PtSn2V2S10 [P-3m1]; r2SCAN+D3(BJ) (remark: another spin order may be lower); magnetic moment per formula unit 2.01 μB
Al<sub>4</sub>As<sub>2</sub>Se<sub>3</sub> [Imm2, no. 44]; r²SCAN; magnetic moment per formula unit 0.00 μB
ILuTe [Pmmn, no. 59]; HSE06+D3; magnetic moment per formula unit 0.00 μB
Al<sub>12</sub>Sr [I4/mmm, no. 139]; r²SCAN; magnetic moment per formula unit 0.00 μB
BiSc6Se4 [Cmcm]; r²SCAN; magnetic moment per formula unit 0.00 μB
MnPd [Pm-3m, no. 221]; LDA (remark: not the ground state); magnetic moment per formula unit 4.29 μB
N<sub>8</sub>Sc<sub>4</sub>Ti<sub>2</sub>Zr [Immm, no. 71]; r²SCAN; magnetic moment per formula unit 0.00 μB
CoSbS [P213]; r2SCAN+rVV10; magnetic moment per formula unit 0.00 μB
GaGe<sub>2</sub>Mn<sub>2</sub>Zn [Cmcm, no. 63]; vdW-DF-cx (remark: another spin order may be lower); magnetic moment per formula unit 3.95 μB
heazlewoodite (nickel subsulphide); PBE0; magnetic moment per formula unit 0.00 μB
B2 HfRu [Pm-3m]; LDA; magnetic moment per formula unit 0.00 μB
CuPrSb<sub>2</sub> [P4/nmm, no. 129]; PBEsol+SOC (remark: other calculations of this phase find no net moment); magnetic moment per formula unit 1.96 μB
CsCrTe2O8 [P-3]; r²SCAN; magnetic moment per formula unit 0.00 μB
Br<sub>2</sub>PdRhSe<sub>2</sub> [C2/m, no. 12]; r2SCAN+rVV10; magnetic moment per formula unit 0.00 μB
Ba2NCl [R-3m]; r²SCAN; magnetic moment per formula unit 0.00 μB
Ba3Si2Po6 [R-3c]; r²SCAN; magnetic moment per formula unit 0.00 μB